Compound & Space group & Method & γ [mJ/(mol K²)] \\
\hline
ScV2MoC3H & R3m & PBEsol with the coupling to phonons & 14.97 \\